Task: estimate the r²SCAN+U result for FeGa2VO6 in C2/c.
Answer: C46 7.9 GPa

Q: What does r2SCAN give for Ni2Zn2Al in Imma?
A: The C11 is 272 GPa, the C12 is 92.6 GPa, the C13 is 28.7 GPa, the C22 is 220 GPa, the C23 is 45.6 GPa and the C33 is 180 GPa.

Task: estimate the r2SCAN result for IrZn2Ga in P6_3/mmc.
Answer: C11 232 GPa, C12 141 GPa, C13 98.4 GPa, C33 183 GPa and C44 39.3 GPa

Q: What does r2SCAN give for Sc5Rh4Pt in P4/mmm?
A: The C11 is 202 GPa, the C12 is 132 GPa, the C13 is 121 GPa, the C33 is 206 GPa, the C44 is 56.0 GPa and the C66 is 59.9 GPa.

Q: What does r2SCAN give for Sc6SiAs2Se3 in C2/m?
A: The C11 is 185 GPa, the C12 is 34.7 GPa, the C13 is 37.3 GPa, the C22 is 160 GPa, the C23 is 65.7 GPa and the C33 is 156 GPa.

Q: What does r2SCAN give for Li3Pr2(BO3)3 in P2_1/c?
A: The C11 is 138 GPa, the C12 is 74.4 GPa, the C13 is 54.6 GPa, the C22 is 173 GPa, the C23 is 114 GPa and the C33 is 208 GPa.

Q: What does r²SCAN+rVV10 and r²SCAN give for KPrSiS4 in P2_1?
A: The C44 is 11.2 GPa, the C55 is 15.8 GPa, the C66 is 15.2 GPa, the C15 is -11.2 GPa, the C25 is 0.9 GPa and the C35 is 0.2 GPa.

Task: estimate the r²SCAN+rVV10 result for C6H17GeN3S3 in P-1.
Answer: C11 29.8 GPa, C12 15.7 GPa, C13 13.5 GPa, C22 22.9 GPa, C23 14.1 GPa and C33 31.9 GPa

Q: What does r2SCAN give for Sr2LaBiO6 in R-3?
A: The C15 is -6.2 GPa.

Task: estimate the r²SCAN+rVV10 result for AuTe2S in P-1.
Answer: C24 4.9 GPa, C25 10.6 GPa, C26 -7.6 GPa, C34 -3.0 GPa, C35 1.8 GPa and C36 -0.6 GPa

Task: estimate the r2SCAN result for Pd2Pt3Cu in P-3m1.
Answer: C11 348 GPa, C12 162 GPa, C13 153 GPa and C33 315 GPa

Task: estimate the r2SCAN result for La2Ni2Ga3Sn in Cmmm.
Answer: C11 168 GPa, C12 53.9 GPa, C13 46.5 GPa, C22 181 GPa, C23 61.0 GPa and C33 137 GPa